| Compound | Space group | System | Method | Remark | Result | experiment |
|---|---|---|---|---|---|---|
| C12H12BF2N3O | P-1 | - | hybrid DFT (HSE06) | - | calculated smallest direct band-gap energy E_g,dir 3.39 eV; calculated SOC-corrected band gap 3.37 eV | - |
| ZnS (zinc(II) sulfide) | F-43m, #216 | Va(Zn)-mediated Ti(Zn) diffusion, zinc-blende, charge state 0 | hybrid DFT (HSE06) | - | 3D migration energy barrier E_m 1.24 eV; highest saddle-point energy for solute jumps 1.06 eV | - |
| Co3YO6 | C2/m, #12 | yttrium antisite on the cobalt site (Y(Co)), 4h position, fractional coordinates 0, 0.17, 0.5 | r2SCAN with HSE06 band edges | further charges may be stable | unpaired-spin count for q = 0 0.00; unpaired-spin count for q = -1 1; unpaired-spin count for q = -2 2 | - |
| Mg2SiS4 | Fd-3m, #227 | - | OFR2 | - | E_form -1.11 eV/atom | - |
| U2V2O11 (uranyl divanadate) | P2_1/c, #14 | - | DFT (r2SCAN) | - | electron band mass 3.00 m0 | - |
| Bi4Pd4Hf3 | I-42m, #121 | - | DFT (r2SCAN) | - | ε(0) 24.9 | - |
| Pd9Sc2Y | P4/mmm, #123 | - | DFT (r2SCAN) | - | free-carrier plasma energy without interband screening 4.49 eV; lowest unscreened intraband plasma energy over electric-field directions 4.38 eV; ħω of the lowest plasmon 9.28 eV; solar absorptance of an opaque sample 48 %; fraction of daylight transmitted by a 10-nm-thick film 13 %; spectral width of the hyperbolic regime 0.00 eV | - |
| Sc2CuN | I4mm | - | DFT (r2SCAN) | - | calculated band gap E_g 0.00 eV | - |
| MnWSrP2 | I-4m2, #119 | - | DFT (r2SCAN) | - | principal component of the electric field gradient at the strontium site -4.33 ×10²¹ V/m²; (V_xx − V_yy)/V_zz at the Sr site 0.00; abs(C_Q) for Sr 31.9 MHz; frequency of the uppermost Sr NQR line 5.32 MHz; principal component of the electric field gradient at the tungsten site 9.71 ×10²¹ V/m²; (V_xx − V_yy)/V_zz at the W site 0.00 | - |
| RhBaOF4 | Pbcm, #57 | - | hybrid DFT (HSE06) | - | calculated band gap E_g 0.77 eV | - |
| Ni3LiO4 | Pm-3m, #221 | - | DFT (r2SCAN) | - | E_form -1.29 eV/atom | - |
| Ga2ZnTe2S2 | P1, #1 | - | r2SCAN and r2SCAN+rVV10 | signs depend on the cell's orientation | Pockels tensor component r62 -0.32 pm/V; Pockels tensor component r12 -0.30 pm/V; Pockels tensor component r13 0.20 pm/V; Pockels tensor component r31 0.17 pm/V; Pockels tensor component r51 0.14 pm/V; Pockels tensor component r61 -0.13 pm/V | - |
| RhRuMn6 | P4/mmm, #123 | - | DFT (r2SCAN) | - | real dielectric function ε_1(633 nm) 3.4; absorptive part ε_2 of the complex permittivity for 633 nm light 27 | - |
| Y2AuO2 | I4/mmm | - | MACE-MPA-0 (machine-learned potential) | - | lowest optical-branch frequency at the BZ center (negative for an imaginary mode) 29.77 1/cm | - |
| Sc5Ge3 | P6_3/mcm, #193 | - | BEEF-vdW | - | average volume per atom 20.3 Å3/atom | - |
| K8HBr3Cl4 | R-3m | - | DFT (r2SCAN) | - | non-SOC r2SCAN band gap 4.11 eV | - |
| FeMn3 (010) surface | Pmmm, #47 | - | r2SCAN+rVV10 | - | surface formation energy 2.13 J m-2 | - |
| Cr4GaLiO8 | F-43m, #216 | - | hybrid DFT (HSE06) | - | calculated band gap E_g 4.41 eV | - |
| PtAl2/6H-SiC (0001) Schottky contact | - | - | r2SCAN with HSE06 band edges | this method failed its lab check | Schottky barrier Φ_n 1.40 eV; Schottky barrier Φ_p 1.51 eV | - |
| Ti7O13 | P-1 | - | r2SCAN+U | - | per-axis rms displacement of Ti atoms from equilibrium at 298 K 0.066 Å; per-axis rms displacement of O atoms from equilibrium at 298 K 0.073 Å | - |
| cubic calcium fluoride | - | yttrium–hydrogen complex (Y(Ca)–H(i)) | hybrid DFT (HSE06) | Y_Ca–H_i(+2) is lower with its parts further apart | (2+/0) CTL above the VBM 5.39 eV; (2+/0) CTL below the CBM 4.06 eV | - |
| LuAlO3 (LuAP) | P6_3cm, #185 | - | DFT (r2SCAN) | - | average volume per atom 11.2 Å3/atom | - |
| Y8Sn3BiTe4 | R-3m | - | r2SCAN+rVV10 | - | rigidity modulus 37.0 GPa; Young's modulus 91.9 GPa; transverse contraction ratio 0.24; calculated density 6.19 g/cm³; bulk modulus under hydrostatic loading 59.5 GPa; universal elastic anisotropy (A_U) 1.0 | - |
| ZnCuBa2 | P6_3/mmc, #194 | - | r2SCAN+rVV10 | - | rigidity modulus 4.5 GPa; Young's modulus 12.4 GPa; transverse contraction ratio 0.37; calculated density 4.54 g/cm³; bulk modulus under hydrostatic loading 15.0 GPa; universal elastic anisotropy (A_U) 1.1 | - |
| C16H11N4O3Re | P-1, #2 | - | r2SCAN+rVV10 | - | C–H nearest-neighbor distance 1.08 Å; C–O nearest-neighbor distance 1.16 Å; C–N nearest-neighbor distance 1.33 Å; Re–C nearest-neighbor distance 1.91 Å | - |
| rock-salt CsBr | Fm-3m | - | r2SCAN+rVV10 | - | bulk modulus 14 GPa | CsBr (cubic, Pm-3m): bulk modulus = 16 GPa (293 K, polycrystal average from single-crystal data) |
| PtCuLa2O6 | C2/m, #12 | - | r2SCAN+U | - | highest spin moment in any atom-centred sphere 0.68 μ_B | - |
| Pt2Ni9Co | P4/mmm, #123 | - | DFT (r2SCAN) | - | Co–Ni nearest-neighbor distance 2.44 Å; first-neighbor distance r(Ni–Ni) 2.44 Å; Ni–Pt nearest-neighbor distance 2.55 Å | - |
| Mo0.125Al0.875N | P6_3mc, #186 | random solid solution | DFT (r2SCAN) | - | average aluminum–nitrogen nearest-neighbour (NN) separation 1.90 Å; average molybdenum–nitrogen nearest-neighbour (NN) separation 2.09 Å | - |
| CaSnH12P6O12 | R-3, #148 | - | r2SCAN+rVV10 | - | principal component of the electric field gradient at the phosphorus site 4.30 ×10²¹ V/m²; (V_xx − V_yy)/V_zz at the P site 0.26 | - |
| Mn5S8 | F-43m, #216 | - | HSE06+D3 | - | calculated band gap E_g 0.00 eV | - |
| Mn2La3Sb3O14 | R-3m, #166 | - | r2SCAN+U | - | Sb–O nearest-neighbor distance 1.94 Å; Mn–O nearest-neighbor distance 2.01 Å; La–O nearest-neighbor distance 2.38 Å | - |